DFT results

Calculations on AgAuTeSe3 (P21/m) with r2SCAN+rVV10 yield a mean Bader basin volume (Ag) of 21.6 Å³, a mean Bader basin volume (Au) of 22.3 Å³, a mean Bader basin volume (Te) of 28.2 Å³ and a mean Bader basin volume (Se) of 25.8 Å³.

Calculations on Mg2Au5Ga (Pbam) with r2SCAN yield a mean Bader basin volume (Mg) of 5.6 Å³, a mean Bader basin volume (Au) of 22.6 Å³ and a mean Bader basin volume (Ga) of 12.9 Å³.

Calculations on Sc3MnPt4 (P4/mmm) with r2SCAN yield a mean Bader basin volume (Sc) of 9.9 Å³, a mean Bader basin volume (Mn) of 10.9 Å³ and a mean Bader basin volume (Pt) of 23.9 Å³.

Calculations on HfZr2Rh2CuAl3 (Amm2) with r2SCAN yield a mean Bader basin volume (Hf) of 14.1 Å³, a mean Bader basin volume (Zr) of 14.1 Å³, a mean Bader basin volume (Rh) of 25.2 Å³, a mean Bader basin volume (Cu) of 23.7 Å³ and a mean Bader basin volume (Al) of 11.7 Å³.

Calculations on Rb2BaSrCl6 (P21/c) with r2SCAN+rVV10 yield a mean Bader basin volume (Rb) of 29.3 Å³, a mean Bader basin volume (Ba) of 27.2 Å³, a mean Bader basin volume (Sr) of 18.6 Å³ and a mean Bader basin volume (Cl) of 38.9 Å³.

With r2SCAN, we obtain for Ti5PdZn2 (I4/mmm) a mean Bader basin volume (Ti) of 13.0 Å³, a mean Bader basin volume (Pd) of 25.5 Å³ and a mean Bader basin volume (Zn) of 18.3 Å³.

Calculations on LaNiGe3 (Cmmm) with r2SCAN yield a mean Bader basin volume (La) of 21.4 Å³, a mean Bader basin volume (Ni) of 14.4 Å³ and a mean Bader basin volume (Ge) of 20.4 Å³.

With r2SCAN, we obtain for V2Rh5Pt5 (C2/m) a mean Bader basin volume (V) of 8.9 Å³, a mean Bader basin volume (Rh) of 14.1 Å³ and a mean Bader basin volume (Pt) of 16.3 Å³.

Calculations on Sr2LuRhO6 (P21/c) with r2SCAN yield a mean Bader basin volume (Sr) of 16.3 Å³, a mean Bader basin volume (Lu) of 11.1 Å³, a mean Bader basin volume (Rh) of 10.0 Å³ and a mean Bader basin volume (O) of 13.2 Å³.

Calculations on TiVN (P21/c) with r2SCAN yield a mean Bader basin volume (Ti) of 11.0 Å³, a mean Bader basin volume (V) of 12.1 Å³ and a mean Bader basin volume (N) of 10.5 Å³.

Calculations on KTl(HF2)2 (I422) with r2SCAN yield a mean Bader basin volume (K) of 19.6 Å³, a mean Bader basin volume (Tl) of 27.7 Å³, a mean Bader basin volume (H) of 0.9 Å³ and a mean Bader basin volume (F) of 16.6 Å³.

With r2SCAN, we obtain for CaZnGe (Pnma) a mean Bader basin volume (Ca) of 14.0 Å³, a mean Bader basin volume (Zn) of 18.1 Å³ and a mean Bader basin volume (Ge) of 28.9 Å³.

With r2SCAN+rVV10, we obtain for Cs2K3NaBr6 (C2/m) a mean Bader basin volume (Cs) of 39.0 Å³, a mean Bader basin volume (K) of 22.8 Å³, a mean Bader basin volume (Na) of 11.3 Å³ and a mean Bader basin volume (Br) of 48.2 Å³.

With r2SCAN+rVV10, we obtain for RbAgHgBr5 (C2/c) a mean Bader basin volume (Rb) of 28.8 Å³, a mean Bader basin volume (Ag) of 18.3 Å³, a mean Bader basin volume (Hg) of 26.6 Å³ and a mean Bader basin volume (Br) of 37.5 Å³.

Calculations on Ca2Fe2O5 (Fmmm) with r2SCAN+U yield a mean Bader basin volume (Ca) of 11.7 Å³, a mean Bader basin volume (Fe) of 8.7 Å³ and a mean Bader basin volume (O) of 14.4 Å³.

With r2SCAN, we obtain for CuCrTiSe4 (Imma) a mean Bader basin volume (Cu) of 14.9 Å³, a mean Bader basin volume (Cr) of 10.8 Å³, a mean Bader basin volume (Ti) of 9.8 Å³ and a mean Bader basin volume (Se) of 27.0 Å³.

With r2SCAN, we obtain for BaRu2Ga2C (P4/mmm) a mean Bader basin volume (Ba) of 24.1 Å³, a mean Bader basin volume (Ru) of 17.0 Å³, a mean Bader basin volume (Ga) of 17.9 Å³ and a mean Bader basin volume (C) of 10.4 Å³.

With r2SCAN, we obtain for La8NiAu2 (C2/m) a mean Bader basin volume (La) of 28.8 Å³, a mean Bader basin volume (Ni) of 29.4 Å³ and a mean Bader basin volume (Au) of 35.3 Å³.

With r2SCAN, we obtain for Ni2RhPd (Pmmm) a mean Bader basin volume (Ni) of 10.7 Å³, a mean Bader basin volume (Rh) of 14.5 Å³ and a mean Bader basin volume (Pd) of 14.9 Å³.

With r2SCAN, we obtain for MgTi2Rh5B2 (P4/mbm) a mean Bader basin volume (Mg) of 4.8 Å³, a mean Bader basin volume (Ti) of 9.9 Å³, a mean Bader basin volume (Rh) of 17.8 Å³ and a mean Bader basin volume (B) of 6.9 Å³.

With r2SCAN, we obtain for Ba6Co2ON6 (R-3) a mean Bader basin volume (Ba) of 26.5 Å³, a mean Bader basin volume (Co) of 14.6 Å³, a mean Bader basin volume (O) of 15.4 Å³ and a mean Bader basin volume (N) of 17.5 Å³.

Calculations on C2H3AgN4 (C2/c) with r2SCAN+rVV10 yield a mean Bader basin volume (Ag) of 21.4 Å³, a mean Bader basin volume (C) of 7.8 Å³, a mean Bader basin volume (N) of 11.3 Å³ and a mean Bader basin volume (H) of 5.9 Å³.

Calculations on La2CoPd (Amm2) with r2SCAN yield a mean Bader basin volume (La) of 24.0 Å³, a mean Bader basin volume (Pd) of 26.2 Å³ and a mean Bader basin volume (Co) of 23.2 Å³.

Calculations on HfZr5N3 (Cmmm) with r2SCAN yield a mean Bader basin volume (Hf) of 19.1 Å³, a mean Bader basin volume (Zr) of 17.6 Å³ and a mean Bader basin volume (N) of 12.4 Å³.

Calculations on C5H3N2S2 (P21) with r2SCAN+rVV10 yield a mean Bader basin volume (C) of 9.8 Å³, a mean Bader basin volume (H) of 5.8 Å³, a mean Bader basin volume (N) of 15.9 Å³ and a mean Bader basin volume (S) of 20.0 Å³.

Calculations on Sr2PdSn (Amm2) with r2SCAN yield a mean Bader basin volume (Sr) of 23.1 Å³, a mean Bader basin volume (Pd) of 38.6 Å³ and a mean Bader basin volume (Sn) of 43.9 Å³.

Calculations on Cs2ZrI4Cl2 (C2/m) with r2SCAN+rVV10 yield a mean Bader basin volume (Cs) of 38.8 Å³, a mean Bader basin volume (Zr) of 13.3 Å³, a mean Bader basin volume (I) of 48.5 Å³ and a mean Bader basin volume (Cl) of 33.5 Å³.

With r2SCAN, we obtain for Ba3As2P4O16 (C2/c) a mean Bader basin volume (Ba) of 24.3 Å³, a mean Bader basin volume (As) of 16.8 Å³, a mean Bader basin volume (P) of 2.9 Å³ and a mean Bader basin volume (O) of 16.0 Å³.

With r2SCAN, we obtain for CePt4B (P6/mmm) a mean Bader basin volume (Ce) of 19.1 Å³, a mean Bader basin volume (Pt) of 18.4 Å³ and a mean Bader basin volume (B) of 6.3 Å³.

With r2SCAN, we obtain for MgHfIrZn (F-43m) a mean Bader basin volume (Mg) of 5.3 Å³, a mean Bader basin volume (Hf) of 13.8 Å³, a mean Bader basin volume (Ir) of 29.4 Å³ and a mean Bader basin volume (Zn) of 17.6 Å³.

Calculations on Nb4N5 (I4/m) with r2SCAN yield a mean Bader basin volume (Nb) of 10.4 Å³ and a mean Bader basin volume (N) of 11.9 Å³.

Calculations on Sr2Rh4AuSb3 (P-4m2) with r2SCAN yield a mean Bader basin volume (Sr) of 18.4 Å³, a mean Bader basin volume (Rh) of 21.6 Å³, a mean Bader basin volume (Au) of 22.6 Å³ and a mean Bader basin volume (Sb) of 23.6 Å³.